Computed values

r2SCAN gives LaRu₂Sb₂ in P4/nmm a spectral reflectance R(λ) at 450 nm of 38 %, a spectral reflectance R(λ) at 550 nm of 48 %, a spectral reflectance R(λ) at 633 nm of 51 % and a spectral reflectance R(λ) at 650 nm of 52 %.
r2SCAN predicts that C₃In₂N₃Ti₈ in P3̄m1 has a spectral reflectance R(λ) at 450 nm of 48 %, a spectral reflectance R(λ) at 550 nm of 52 %, a spectral reflectance R(λ) at 633 nm of 57 % and a spectral reflectance R(λ) at 650 nm of 57 %.
r2SCAN gives Al₂ScZr in Pmma a spectral reflectance R(λ) at 450 nm of 50 %, a spectral reflectance R(λ) at 550 nm of 53 %, a spectral reflectance R(λ) at 633 nm of 55 % and a spectral reflectance R(λ) at 650 nm of 55 %.
r2SCAN gives Mn₄NiZr₅ in P4/mmm a spectral reflectance R(λ) at 450 nm of 52 %, a spectral reflectance R(λ) at 550 nm of 59 %, a spectral reflectance R(λ) at 633 nm of 61 % and a spectral reflectance R(λ) at 650 nm of 61 %.
r2SCAN predicts that NiPTa₄ in I422 has a spectral reflectance R(λ) at 450 nm of 51 %, a spectral reflectance R(λ) at 550 nm of 49 %, a spectral reflectance R(λ) at 633 nm of 51 % and a spectral reflectance R(λ) at 650 nm of 52 %.
r2SCAN+rVV10 predicts that BiSb₂Sc₃ in C2/c has a spectral reflectance R(λ) at 450 nm of 45 %, a spectral reflectance R(λ) at 550 nm of 45 %, a spectral reflectance R(λ) at 633 nm of 45 % and a spectral reflectance R(λ) at 650 nm of 46 %.
r2SCAN predicts that HfOsP in P-62m has a spectral reflectance R(λ) at 450 nm of 50 %, a spectral reflectance R(λ) at 550 nm of 49 %, a spectral reflectance R(λ) at 633 nm of 46 % and a spectral reflectance R(λ) at 650 nm of 47 %.
r2SCAN gives Sc3IrGa2 in P4/mmm a spectral reflectance R(λ) at 450 nm of 53 %, a spectral reflectance R(λ) at 550 nm of 56 %, a spectral reflectance R(λ) at 633 nm of 58 % and a spectral reflectance R(λ) at 650 nm of 58 %.
r2SCAN predicts that MnNbRu₂ in Fm3̄m has a spectral reflectance R(λ) at 450 nm of 61 %, a spectral reflectance R(λ) at 550 nm of 58 %, a spectral reflectance R(λ) at 633 nm of 56 % and a spectral reflectance R(λ) at 650 nm of 56 %.
r2SCAN predicts that Ag₅NbPd₆ in Cmmm has a spectral reflectance R(λ) at 450 nm of 63 %, a spectral reflectance R(λ) at 550 nm of 67 %, a spectral reflectance R(λ) at 633 nm of 65 % and a spectral reflectance R(λ) at 650 nm of 64 %.
r2SCAN predicts that Ca₄InMg₃ in R3̄m has a spectral reflectance R(λ) at 450 nm of 58 %, a spectral reflectance R(λ) at 550 nm of 63 %, a spectral reflectance R(λ) at 633 nm of 61 % and a spectral reflectance R(λ) at 650 nm of 60 %.
r2SCAN predicts that Ga₂La₂Pt in C2/m has a spectral reflectance R(λ) at 450 nm of 43 %, a spectral reflectance R(λ) at 550 nm of 49 %, a spectral reflectance R(λ) at 633 nm of 53 % and a spectral reflectance R(λ) at 650 nm of 55 %.